formula & space group & method & E_f [eV/atom] \\
\hline
YBe2Al2 & P4/nmm & r2SCAN & -0.29 \\
cubic PaAu2Tl & Fm-3m & r2SCAN & -0.30 \\
orthorhombic Rb2Sn2Cl3I3 & Pmmm & PET-OMat-S (machine-learned potential) & -1.27 \\
tetragonal NaFeAs & P4/nmm & r2SCAN & -0.41 \\